CuSc5Te8 in F-43m (at 300 K) was studied in r²SCAN+rVV10, where its cubic-to-harmonic force ratio in percent at classical thermal displacements equals 22, its percent of heat-carrying phonon scattering due to four-phonon processes equals 11 and its tunnelling contribution as a percentage of thermal conductivity equals 5. Within HSE06+SOC, electrons in K2ZrGe2O7 in C2/c is found to have a 600 K Seebeck coefficient when doped to 1e+18 carriers per cubic centimeter of -491 μV/K, a 600 K Seebeck coefficient when doped to 1e+19 carriers per cubic centimeter of -296 μV/K, a 600 K Seebeck coefficient when doped to 1e+20 carriers per cubic centimeter of -124 μV/K and a 600 K Seebeck coefficient when doped to 1e+21 carriers per cubic centimeter of -55 μV/K. BaSrZnS3 in No. 62 was studied in r²SCAN+rVV10, where its stiffness matrix element C11 equals 91.8 GPa, its stiffness matrix element C12 equals 34.9 GPa, its stiffness matrix element C13 equals 37.3 GPa, its stiffness matrix element C22 equals 96.5 GPa, its stiffness matrix element C23 equals 24.7 GPa and its stiffness matrix element C33 equals 95.5 GPa. Within PET-OMat-S (machine-learned potential), SrCoO6Br in No. 149 (cell parameters taken from SrCoO6I) is found to have a lowest optical phonon frequency at Γ (imaginary shown as negative) of 103.6 cm-1. Within r2SCAN meta-GGA, Sc8MgC5 in No. 12 is found to have a magnesium electric field gradient (Vzz) of 1.02 ×10²¹ V/m², a Mg-site field-gradient asymmetry parameter of 0.88, an absolute value of eQV_zz/h at the magnesium nucleus of 4.89 MHz and a max. NQR freq. (Mg) of 1.32 MHz. The H_i defect in CaCu2S2 in No. 164 was studied in r²SCAN with HSE06 band edges, where its emission FWHM at room temperature for electron capture in charge state 0 equals 0.35 eV. Within vdW-DF2, MgRh2S4 in Fd-3m is found to have an E_f of -0.90 eV per atom. Rb3Sr2NpO6 in C2/m was studied in r2SCAN meta-GGA, where its magnitude of the spin contribution to the neptunium magnetic moment in the presence of SOC equals 1.71 μB and its total ms (with SOC) equals 1.87 μB per formula unit. Within r2SCAN meta-GGA, K2ThRe2N6 in No. 12 is found to have a number of electrons in occupied 5d states per Re atom of 4.5, a centroid of the occupied Re 5d PDOS (E_VBM = 0) of -3.70 eV, a number of electrons in occupied 2p states per N atom of 4.0 and a centroid of the occupied N 2p PDOS (E_VBM = 0) of -2.21 eV. PbTe2 in No. 140 was studied in DFT-LDA, where its E_f equals -0.19 eV per atom. CaCoIn in Pnma was studied in DFT (PBEsol), where its average volume per atom equals 20.1 Å^3/atom. Within r2SCAN meta-GGA, Zr8CoPd8Pb7Bi in No. 160 is found to have an E_f of -0.55 eV per atom. CaRh2As2 in No. 139 was studied in r2SCAN meta-GGA, where its unscreened Drude plasma energy equals 3.09 eV, its lowest principal unscreened plasma frequency equals 2.68 eV, its ħω of the lowest plasmon equals 15.58 eV, its fraction of incident sunlight absorbed by an opaque specimen equals 46 %, its T_vis of a 10 nm film equals 31 % and its hyperbolic window width equals 0.00 eV. stannite-type Cu2CdGeTe4 was studied in HSE06 hybrid DFT, where its calculated band gap equals 0.75 eV. Within r²SCAN+rVV10, Ba6PS4 in No. 63 is found to have a Ba 5d PDOS at EF (states/eV/Ba atom) of 0.29, a P 3p PDOS at EF (states/eV/P atom) of 0.061 and a S 3p PDOS at EF (states/eV/S atom) of 0.017. Within r²SCAN+rVV10, La6In2NF in No. 225 is found to have a plasma frequency ωp of 3.04 eV, a root-mean-square Fermi velocity of 4.21 ×10⁵ m/s and a bulk resistivity × electron mean free path of 23.5 ×10⁻¹⁶ Ω m². chalcopyrite CuInSe2 in I-42d was studied in r2SCAN meta-GGA, where its real part of the dielectric function at 633 nm equals 8.0 and its Im(ε) at 633 nm equals 8.2. Within r²SCAN+rVV10, BaY2S4 in Pnma (at 300 K) is found to have a κL of 3.5 W/mK, a kL (no isotope scattering) of 3.5 W/mK, a lattice thermal conductivity at a grain size of 100 nm of 2.3 W/mK, a thermal diffusivity due to phonons of 2.3 mm²/s, a CV per unit volume of 1.51 MJ/(m³ K) and an anharmonic linewidth/frequency (heat-capacity-weighted, %) of 1.5. Within r²SCAN+rVV10, C6H21Cl3N2 in No. 4 is found to have a number of electrons in occupied 3p states per Cl atom of 5.6 and a centroid of the occupied Cl 3p PDOS (E_VBM = 0) of -0.58 eV. Within r2SCAN meta-GGA, FrK2Ga9 in No. 119 is found to have an average volume per atom of 24.8 Å^3/atom. (212)-oriented NiGe contact on (001)-oriented germanium, with boron substituted for germanium at the interface (1.55×10¹⁴ cm⁻²) was studied in HSE06 hybrid DFT (remark: the contact is strongly strained; this method puts another site lower; an idealized interface; the same calculation in r2SCAN failed its lab check), where its E_seg (from bulk Ge) equals -0.22 eV, its energy to transfer the dopant from the NiGe interior to the interface equals -0.62 eV and its partition energy in NiGe relative to Ge equals 0.40 eV. a CaIn2P2 (10-10)/AuBr (001) stack was studied in r²SCAN+rVV10, where its interfacial work of separation equals 0.21 J/m², its shortest interatomic distance across the interface equals 2.89 angstrom and its interface dipole potential step ΔV equals -0.42 eV. VPd6Sb in No. 123 was studied in r2SCAN meta-GGA, where its average volume per atom equals 15.4 Å^3/atom. Sc2In in P63/mmc was studied in r2SCAN meta-GGA, where its calculated density equals 4.92 g/cm^3, its energy relative to competing phases equals -31 meV/atom, its atomisation energy per atom equals 3.96 eV per atom and its DOS at the Fermi level equals 0.88 per eV per atom. SrCa(O2)2 in C2/m was studied in the RPA on formation and cohesion (on r²SCAN's orbitals), where its RPA energy of formation ΔEf equals -2.14 eV per atom and its E_coh (RPA) equals 4.29 eV per atom. Within r²SCAN+rVV10 with HSE06 band edges, the V_P defect in Ba2In5P5 in No. 62 (Wyckoff position 4c at (0.38, 0.25, 0.51), growth conditions giving the defect its lowest formation energy) is found to have an E_form at the VBM (q = +1) of 1.36 eV. Within HSE06 hybrid DFT, the (100) surface plane of Sr2Co(PO4)2 in No. 14 (terminated by SrO over O, from the bulk band edges) is found to have an E_vac − E_CBM of 1.20 eV. Na2AuBi in No. 63 was studied in HSE06+SOC, where its undoped Seebeck coefficient at room temperature in the density-of-states scattering model equals -155 μV/K, its undoped Seebeck coefficient at 600 K in the density-of-states scattering model equals -161 μV/K and its undoped Seebeck coefficient at 900 K in the density-of-states scattering model equals -152 μV/K. The C_Si-Al_Si associate in β-Si3N4 was studied in HSE06 hybrid DFT, where its M_tot (q = 0) equals 1 μB, its M_tot (q = -1) equals 0 μB, its M_tot (q = -2) equals 1 μB and its M_tot (q = -3) equals 0 μB. C13H10N4S5 in C2 (at 1 GPa) was studied in PET-OMat-S+D3(BJ) (machine-learned potential) (remark: without LO-TO splitting), where its highest phonon wavenumber at q = 0 (without LO–TO splitting) equals 3182 cm-1. Within diffusion Monte Carlo on cohesion (with LDA's fixed nodes), LiPH2Se2 in No. 12 is found to have a diffusion Monte Carlo cohesive energy of 2.91 eV per atom. As measured, PrSi (Pnma) has a density of 5.84 g/cm³ (FeB type, X-ray density). PrSi in No. 62 was studied in r2SCAN meta-GGA, where its calculated density equals 5.66 g/cm^3, its energy relative to competing phases equals -39 meV/atom and its DOS at the Fermi level equals 0.65 per eV per atom.